AgZn2AlSe4 in Pm was studied in HSE06, where its unit cell volume equals 193.6 Å³ and its number of formula units Z equals 1. LaSbOSe2 in Pmn2_1 was studied in r2SCAN, where its volume of the unit cell (Z = 2) equals 250.3 Å³. Tl3TeO3F3 in Cm was studied in r2SCAN, where its unit cell volume equals 385.8 Å³, its number of formula units Z equals 2 and its volume per atom equals 19.29 Å³. Within r2SCAN+U, KFeGeO4 in Cc is found to have a unit-cell volume (28 atoms) of 450.8 Å³. Sn6SSe3Te2 in C2/m was studied in r2SCAN, where its conventional cell volume equals 683.8 Å³ and its number of atoms in the cell equals 24. MgScS2I in I-4m2 was studied in LDA, where its volume of the unit cell (10 atoms) equals 254.9 Å³. Within r2SCAN, Ni3Y2 in Cmce is found to have a unit cell volume of 346.0 Å³ and a number of formula units Z of 4. Li2RhAl in F-43m was studied in PBEsol, where its cell volume V equals 209.0 Å³, its number of atoms in the cell equals 16 and its volume per atom equals 13.06 Å³. HfMoS4 in Cm was studied in r2SCAN+D3(BJ), where its unit cell volume equals 234.2 Å³, its number of formula units Z equals 2 and its volume per atom equals 19.52 Å³. VRh2Sn in I4/mmm was studied in r2SCAN, where its conventional cell volume equals 121.5 Å³ and its number of atoms in the cell equals 8. ScIn3O6 in R-3 was studied in r2SCAN, where its cell volume (hexagonal axes, Z = 6) equals 775.4 Å³ and its volume per atom equals 12.92 Å³. Within r2SCAN, SrTeO4 in C2/c is found to have a unit-cell volume of 343.9 Å³ and a number of formula units Z of 4. PtZrGe in F-43m was studied in PBEsol, where its cell volume (12 atoms) equals 230.7 Å³. SrGe2 in P6/mmm was studied in PET-OMAD-S (machine-learned potential), where its unit-cell volume equals 74.94 Å³ and its number of formula units Z equals 1. Within RPBE, BaSi2 in P6/mmm is found to have a cell volume (3 atoms) of 79.09 Å³ and a volume per atom of 26.36 Å³. SnTiO4 in I-4m2 was studied in AM05, where its cell volume equals 156.0 Å³, its number of formula units Z equals 2 and its volume per atom equals 13.00 Å³.